Calculated properties

formula; space group; case; functional; remark; result
melt-quenched amorphous indium tin germanium oxide (In0.39Sn0.39Ge0.22O1.805); -; -; r²SCAN+rVV10; a learned potential made the glass; "harmonic heat capacity (500 K) 0.458 J/(g K); harmonic heat capacity (600 K) 0.474 J/(g K)"
monoclinic Ca2K3O6Rh; C2/m; -; r²SCAN shifted to the HSE06 gap; -; "calculated onset above band gap 0.03 eV; onset of direct absorption at 10 per μm 1.72 eV; efficiency of an ideal solar cell 0.5 μm thick by direct absorption 20.7 %"
monoclinic CdC4N2H4Cl2; C2/m; carbon vacancy defect; r²SCAN+rVV10 with HSE06 band edges; -; "zero phonon line (electron capture at charge +1) 2.26 eV; relaxation energy (electron capture at charge +1) 0.73 eV; mean phonon energy (electron capture at charge +1) 67 meV; classical barrier to nonradiative capture (electron capture at charge +1) 0.79 eV; emission peak if radiative (electron capture at charge +1) 1.52 eV; emission width at 300 K (electron capture at charge +1) 0.56 eV"
rhombohedral Ba2C6MgN6O6; R-3; magnesium-on-barium antisite defect, equilibrated with the crystal's decomposition phases; r²SCAN with HSE06 band edges; -; formation energy with Fermi level in mid gap 2.46 eV
monazite-type calcium selenate; -; -; r2SCAN; -; "electronic permittivity 2.98; ionic permittivity 6.36; refractive index 1.73; birefringence 0.052; reflectance below the gap 0.071; electronic polarisability 7.47 Å³ per formula unit"
hexagonal CuGaTi; P6_3/mmc; -; r2SCAN; metallic, and in good metals electrons carry most of the heat; "bulk over shear modulus 1.63; longitudinal sound speed 5.93 km/s; transverse sound speed 3.44 km/s; mean sound speed 3.82 km/s; Debye temperature 468 K; minimum lattice thermal conductivity 1.2 W/(m K)"
monoclinic Cu6NiPd3; P2_1/m; -; r2SCAN; -; "states at the Fermi level per eV per atom of its element (Ni 3d) 0.79; states at the Fermi level per eV per atom of its element (Pd 4d) 0.17; states at the Fermi level per eV per atom of its element (Cu 3d) 0.12"
orthorhombic AsGeP2Sn2; Fmm2; -; r2SCAN; -; "elastic constant (C11) 178 GPa; elastic constant (C12) 48.6 GPa; elastic constant (C13) 21.0 GPa; elastic constant (C22) 179 GPa; elastic constant (C23) 25.1 GPa; elastic constant (C33) 101 GPa"
FeWCl5; C2/c; -; r²SCAN+U+rVV10; -; "hole mass (normal to the bc plane) 1.9 m_e; hole mass (along c) 4.6 m_e"
tetragonal Pd2W3; I4/mmm; (110) in-plane biaxial strain of +3%; r²SCAN+SOC; -; density of states within about 0.2 eV of the Fermi level 0.717 states/eV per atom
B19 PtTi; Pmma; (100) slab, outermost layer PtTi, subsurface PtTi; r2SCAN; -; "outer atoms move out from slab middle (Ti) 0.05 Å; outer atoms move out from slab middle (Pt) -0.17 Å"
Ta2NbV2N5; P3m1; neutral V-on-Ta antisite (site 1 of 2), 40-atom cell; PBEsol+DMFT; -; "largest lasting moment of a d shell in the paramagnet 0.078 μB; largest instantaneous moment of a d shell 1.687 μB"
monoclinic KP2SbSe6; P2_1; -; r²SCAN+rVV10 and r²SCAN; -; "elastic constant (C11) 34.5 GPa; elastic constant (C12) 13.9 GPa; elastic constant (C13) 13.3 GPa; elastic constant (C22) 21.7 GPa; elastic constant (C23) 15.5 GPa; elastic constant (C33) 28.5 GPa"
tetragonal P2Rh5Tb2; P4/mmm; -; r²SCAN, for the best-conducting or the mean polarisation; above a zero of ε1 at 0.52 eV that is too damped to count; energy of the lowest plasmon for the best-conducting or the mean polarisation 15.44 eV
SrYAgTe2S; Cmcm; electrons; HSE06 with spin–orbit coupling; -; "highest power factor over relaxation time (300 K) 3.3 ×10¹⁰ W/(m K² s); highest power factor over relaxation time (600 K) 9.6 ×10¹⁰ W/(m K² s); highest power factor over relaxation time (900 K) 19 ×10¹⁰ W/(m K² s)"
C54 titanium digermanide; Fddd; -; r2SCAN; -; mean interband ε2 from 800 to 2500 nm 33